First-principles data

We ran PBEsol on ZrTiMoN3 (space group P3m1) and found that its cell volume (6 atoms) is 61.64 Å³.
We ran PBEsol on ordered GeSe₀.₅Te₀.₅ (space group Cm) and found that its conventional cell volume is 190.8 Å³ and its number of atoms in the cell is 8.
When Li₂Ga₂SeS₃ (space group C2) is calculated with SevenNet-0 (machine-learned potential), the cell volume V is 341.8 Å³, the number of formula units Z is 2 and the volume per atom is 21.36 Å³.
We ran LAK on YAsO₃ (space group R3m) and found that its unit-cell volume (hexagonal axes) is 265.3 Å³ and its number of formula units Z is 3.
We ran PBE on B1 barium oxide and found that its unit cell volume is 173.0 Å³ and its number of atoms in the cell is 8.
We ran LDA on BaSc₂O₂ (space group I4/mmm) and found that its unit cell volume is 226.7 Å³ and its number of atoms in the cell is 10.
We ran r²SCAN on MgBeSi₂As₄ (space group I4̄) and found that its cell volume (16 atoms) is 338.7 Å³.
When Cr₂S₃ (chromium(III) sulfide) (space group R3̄c) is calculated with HSE06, the unit-cell volume (hexagonal axes, 30 atoms) is 512.1 Å³ and the volume per atom is 17.07 Å³.
We ran PBEsol+SOC on UV₂ (space group Fd3̄m) and found that its volume of the unit cell is 374.5 Å³ and its number of atoms in the cell is 24.
We ran PBE on TiVRh₄Ga₂ (space group P4/mmm) and found that its unit cell volume (Z = 1) is 113.6 Å³.
When NdOCl (space group P4/nmm) is calculated with r²SCAN, the volume of the conventional unit cell (Z = 2) is 111.6 Å³.
When Cs₂Cu₂TiTe₄ (space group C222) is calculated with r2SCAN+rVV10, the cell volume is 574.4 Å³, the number of atoms in the cell is 18 and the volume per atom is 31.91 Å³.
We ran PBE on In4PN3 (space group P-43m) and found that its volume of the unit cell (8 atoms) is 148.9 Å³ and its volume per atom is 18.62 Å³.
When Pb₂Te₃ (space group P1) is calculated with r²SCAN, the volume of the unit cell (Z = 2) is 350.1 Å³.
When CGe₂Si₅ (space group R3m) is calculated with PBE, the unit cell volume (hexagonal axes) is 447.0 Å³ and the number of formula units Z is 3.
When TaO₂F (tantalum dioxyfluoride) (space group Imma) is calculated with PBEsol, the volume of the unit cell (16 atoms) is 242.7 Å³.
When Sr₂CoZnO₂Se₂ (space group P3m1) is calculated with PBEsol, the unit cell volume is 157.7 Å³ and the number of atoms in the cell is 8.
We ran WC on WReO₆ (space group P4/mmm) and found that its unit-cell volume is 108.5 Å³, its number of atoms in the cell is 8 and its volume per atom is 13.57 Å³.
When Os₂Si₃C (space group I4̄m2) is calculated with r²SCAN, the cell volume (Z = 2) is 145.1 Å³.
We ran r²SCAN on CaWN2 (space group P21/m) and found that its unit cell volume is 92.24 Å³ and its number of formula units Z is 2.
When Cr₃Si (trichromium silicide) (space group Pm3̄n) is calculated with PBEsol, the unit cell volume is 89.04 Å³ and the number of atoms in the cell is 8.
We ran r²SCAN on IrIn (space group Cmcm) and found that its unit cell volume (8 atoms) is 140.9 Å³.
We ran SevenNet-0 (machine-learned potential) on V₂WRh (space group P4/mmm) and found that its volume of the unit cell (Z = 1) is 57.32 Å³ and its volume per atom is 14.33 Å³.
When Cs₂CdCl₃I (space group I4mm) is calculated with PET-MAD-S 1.6 (machine-learned potential), the unit cell volume (14 atoms) is 515.9 Å³ and the volume per atom is 36.85 Å³.